Computed values

compound & symmetry & theory & remark & result \\
\hline
MgSe & Cmc21 & r2SCAN & - & volume of the conventional unit cell (16 atoms) 387.7 Å³ \\
B2 HfRh & - & PET-MAD (a learned potential that was trained on r2SCAN), at its own relaxed structure and not DFT's & - & volume of the conventional unit cell (2 atoms) 34.72 Å³; volume per atom 17.36 Å³ \\
orthorhombic Pt2 Sc1 Y1 & Pbcm & r2SCAN & - & volume of the conventional unit cell (Z = 4) 325.0 Å³; volume per atom 20.31 Å³ \\
hexagonal Mn6 Sn6 Tb1 & P6/mmm & r2SCAN & - & volume of the conventional unit cell 256.0 Å³; number of atoms in the cell 13 \\
monoclinic Pb3 Pd5 & C2/c & r2SCAN & - & volume of the conventional unit cell 606.7 Å³; number of atoms in the cell 32 \\
monoclinic As1 Bi2 S2 & C2/m & vdW-DF3-opt2 & - & volume of the conventional unit cell 512.8 Å³; number of atoms in the cell 20 \\
hexagonal O6 Rb1 Sc1 Se2 & P6$_{3}$mc & PBE+D3 & - & volume of the conventional unit cell (Z = 2) 335.4 Å³; volume per atom 16.77 Å³ \\
rhombohedral Ag1 Mg1 Sr1 Zn1 & R3m & MACE-MPA-0 (machine-learned potential) & - & volume of the conventional unit cell (hexagonal axes) 319.1 Å³; number of formula units Z 3 \\
tetragonal Co1 Mn2 Ni1 Pt2 & P4mm & r2SCAN & not the ground state & volume of the conventional unit cell 81.64 Å³; number of atoms in the cell 6 \\
Ba2Pt2Zn & Fdd2 & r2SCAN & - & volume of the conventional unit cell 1040 Å³; number of atoms in the cell 40 \\
hexagonal C1 Li6 S1 & P$\bar{6}$m2 & SCAN & - & volume of the conventional unit cell 97.16 Å³; number of atoms in the cell 8; volume per atom 12.14 Å³ \\
orthorhombic N5 Th4 Ti1 & Pmmn & r2SCAN & - & volume of the conventional unit cell (Z = 2) 320.8 Å³ \\